{"compound": "K3Na3BiSb", "space_group": "No. 8", "method": "hybrid DFT (HSE06)", "remark": "doubtful: it includes the strain energy of another functional's geometry", "mixing energy relative to K3Na3Bi2 and K3Na3Sb2 in the P3m1 structure [meV per atom]": 0.566}